compound	space group	case	functional	result
O1 Pt1 Sc2 Zr1	P4/mmm	-	r²SCAN	ε′(633 nm) 1.4; imaginary permittivity ε″ at 633 nm 15
Au1 Ba1 Ga2 Mg1(010) slab	Imm2	11.4 Å film	HSE06	calculated energy band gap 0.00 eV